Crystal & Space group & Functional & max. principal κ$_{L}$ (300 K, BTE, r2SCAN) [W/(m·K)] \\
\hline
AsSbTe$_{3}$ & C2/m, monoclinic & r2SCAN+rVV10 & 1.78 \\